First-principles data

## monoclinic MoTa5 [C2/m, No. 12], (100)-oriented surface, 19.6 Å thick layer
LDA results
E_vac − E_F: 3.42 eV

## monoclinic AgLiF4 [C2/c, No. 15]
r2SCAN results
average volume per atom: 12.0 Å³ per atom

## orthorhombic BiAsS3 [Pnma, No. 62]
r2SCAN+rVV10 results
As NQCC (absolute value): 65.9 MHz
position of the highest-frequency peak in the arsenic NQR spectrum: 33.1 MHz

## BN, P migration by the interstitial mechanism, zinc-blende, charge +1
HSE06 results
remark: At the highest saddle the closed shell isn't the lowest electronic state; this method missed its lab check
E_mig for diffusion in three dimensions: 4.17 eV

## trigonal SiC [P3m1, No. 156], under uniaxial strain of +1% in the [1-100] direction
HSE06 results
calculated smallest valence-to-conduction band gap at the same k-point: 3.854 eV
median ħω of optical transitions: 8.839 eV
strain energy E_s: 1.557 meV atom⁻¹
tension-positive uniaxial stress: 4.945 GPa
experiment: unstrained SiC (cubic, F-43m): smallest direct gap 6.0 eV (300 K)

## monoclinic AlNiPt2Co2 [C2/m, No. 12], under uniaxial strain of -3% in the [001] direction
PBEsol+DMFT results
highest long-lived on-site d-electron moment in the paramagnetic (PM) phase: 0.925 Bohr magnetons
max. d-shell μ_inst: 1.630 Bohr magnetons
quasiparticle mass enhancement factor m*/m_b: 2.185

## monoclinic Y6BS5 [C2/m, No. 12]
r2SCAN results
electric field gradient (EFG) V_zz at boron nuclei: 0.03 ×10²¹ V/m²

## monoclinic AlNbO4(001)/cubic ZrO2(111)
r2SCAN+rVV10 with HSE06 band edges results
valence band lineup (AlNbO4 measured from ZrO2): -0.29 eV
conduction band lineup (AlNbO4 measured from ZrO2): -0.17 eV

## monoclinic Mn2Gd2C3 [C2/m, No. 12], double counting: fixed, bands: pbesol, kelvin: 600
PBEsol+DMFT at 600 K with a fixed double counting results
relative change in ρ at one-tenth of the assumed scattering rate: 68 %

## trigonal AlSiAsS [P3m1, No. 156], 600 K
r2SCAN+rVV10 results
median v_g (heat carriers, lowest-κ direction): 1.5 km/s
median τ_ph (heat carriers, lowest-κ direction): 42 ps

## C7H3N2O6Rb [C2/c]
r2SCAN+rVV10 results
c-axis hole effective mass: 15 mₑ

## tetragonal AlBa2 [I4/mmm, No. 139]
PET-MAD-S 1.6 (machine-learned potential) results
lowest zone-center optical phonon frequency (negative if imaginary): 55.08 cm-1

## monoclinic K2TeSe4 [C2/m, No. 12]
r2SCAN+rVV10 shifted to the HSE06 gap results
n(0): 2.87
optical permittivity ε_opt: 8.26
optical constant n at 589 nm: 3.49
long-wavelength birefringence: 0.433
birefringence value (Δn) at λ = 589 nm: 0.725
photon energy at which the direct absorption coefficient reaches 1 μm⁻¹: 1.65 eV

## La2ScNi2 [P4/mbm]
r2SCAN results
average La Bader charge: 0.99 e
average Sc Bader charge: 0.77 e
average Ni Bader charge: -1.38 e

## Pb2SiC [P3m1]
PET-MAD-S 1.6 (machine-learned potential) results
remark: without LO-TO splitting
highest Γ-point phonon frequency: 794 cm-1

## rhombohedral In2ZnSe4 [R3m, No. 160]
SevenNet-l3i5+D3(BJ) (machine-learned potential) results
formation energy per atom: -0.51 eV per atom

## Ir3Si7 [Im-3m]
r2SCAN results
bulk modulus B_0: 206 GPa

## orthorhombic GaKF4 [Pnma, No. 62]
r2SCAN results
electric field gradient (EFG) V_zz at gallium nuclei: -8.55 ×10²¹ V/m²
η of the EFG at Ga: 0.03
Ga NQCC (absolute value): 35.4 MHz
position of the highest-frequency peak in the gallium NQR spectrum: 17.7 MHz

## La2MgPd3Sn4 [P-4m2]
r2SCAN results
electric field gradient (EFG) V_zz at lanthanum nuclei: 6.86 ×10²¹ V/m²
η of the EFG at La: 0.03
La NQCC (absolute value): 34.2 MHz
position of the highest-frequency peak in the lanthanum NQR spectrum: 7.32 MHz
electric field gradient (EFG) V_zz at magnesium nuclei: -0.55 ×10²¹ V/m²
η of the EFG at Mg: 0.00

## O66.67Hf33.33 glass, Ru_Hf center, average over sites, Fermi level at the valence band maximum, relative to Ru and Hf metals, both hcp
r2SCAN results
remark: the same calculation in HSE06 failed its lab check; a learned potential made the glass
defect formation energy E_f in the +2 charge state: 7.26 eV
defect formation energy E_f in the +1 charge state: 7.49 eV
defect formation energy E_f in the 0 charge state: 8.87 eV
defect formation energy E_f in the -1 charge state: 11.05 eV
defect formation energy E_f in the -2 charge state: 13.80 eV

## tetragonal In3Pd4Sc [I4/mmm, No. 139]
r2SCAN results
Sc 3d orbital occupancy per atom: 1.7
centroid of the occupied Sc 3d PDOS (E_F = 0): -2.55 eV
Pd 4d orbital occupancy per atom: 9.4
centroid of the occupied Pd 4d PDOS (E_F = 0): -3.34 eV
In 5s orbital occupancy per atom: 1.0
centroid of the occupied In 5s PDOS (E_F = 0): -6.52 eV

## Tl2BaS2 [R-3m]
r2SCAN+rVV10 results
hull distance: 4 meV atom⁻¹
cohesive energy: 3.84 eV per atom
ρ: 6.56 g/cm³
formation enthalpy with spin-orbit coupling: -1.181 eV per atom

## tetragonal AgBa2SbO6 [I4/m, No. 87]
AM05 results
CBM effective mass: 2.18 mₑ

## trigonal SrLi2Se2 [P-3m1, No. 164]
WC results
hole effective mass (harmonic mean over directions): 0.503 mₑ
G_Hill: 26.95 GPa
polycrystalline Young's modulus (Hill): 65.77 GPa
elastic tensor component C11: 71.75 GPa
elastic tensor component C12: 19.05 GPa